DFT results

Task: estimate the HSE06 with spin-orbit coupling result for rhombohedral Sr$_{2}$BN$_{2}$I in #166.
Answer: E$_{g}$^dir − E$_{g}$ (HSE06+SOC) 0.49 eV

Task: estimate the HSE06 with spin-orbit coupling result for InAlAs2 in R3m.
Answer: E$_{g}$^dir − E$_{g}$ (HSE06+SOC) 0.00 eV and HSE06 VBM valley splitting 0.000 meV